Calculated properties

| crystal | symmetry | system | method | remark | result |
|---|---|---|---|---|---|
| N3ScY2 | P-3m1 | native yttrium interstitial (Y(i)) | r2SCAN with HSE06 band edges | further charges may be stable | E(2+/3+) - E_VBM 0.98 eV; E_CBM - E(2+/3+) 0.01 eV; E(+/2+) - E_VBM 0.99 eV; E_CBM - E(+/2+) 0.00 eV; E(0/+) - E_VBM 0.99 eV; donor ionization energy (0/+) 0.00 eV |
| alpha-O7V2Zn2 | - | vanadium vacancy defect (Va(V)) | r2SCAN with HSE06 band edges | further charges may be stable | E(0/+) - E_VBM 1.26 eV; donor ionization energy (0/+) 2.77 eV; acceptor ionization energy (−/0) 1.93 eV; E_CBM - E(−/0) 2.11 eV; E(2−/−) - E_VBM 2.77 eV; E_CBM - E(2−/−) 1.27 eV |